PBE+D3(BJ) run on GePbTe2Tl2 [R3m] finished: volume of the unit cell (hexagonal axes) = 638.6 Å³, number of formula units Z = 3, volume per atom = 35.48 Å³